DFT results

* Ge₃Mg₈Si in Pm3̄m, #221: DFT-PBEsol unit cell volume 256.2 Å³, number of formula units Z 1, volume per atom 21.35 Å³
* In₂SeTe in R3m, #160: MACE-MPA-0+D3(BJ) (machine-learned potential) cell volume V (hexagonal axes) 391.4 Å³, number of formula units Z 3
* As₃Ga₅P₂ in I4̄m2, #119: DFT-PBE volume of the conventional unit cell 454.9 Å³, number of formula units Z 2, volume per atom 22.74 Å³
* MgMnO₇P₂ in P1̄, #2: r2SCAN+U cell volume (22 atoms) 251.9 Å³
* HfZr2 in P-62m: DFT-r2SCAN volume of the conventional unit cell (6 atoms) 138.7 Å³
* Zr4SiC in Imma: DFT-PBEsol volume of the conventional unit cell 467.1 Å³, number of formula units Z 4
* C₆H₈CdCl₂N₂ in P2₁/m, #11: r2SCAN+rVV10 cell volume V (38 atoms) 432.4 Å³, volume per atom 11.38 Å³
* Co₅CrMo₂ in Cmmm, #65: PET-OMat-S (machine-learned potential) conventional cell volume (16 atoms) 187.4 Å³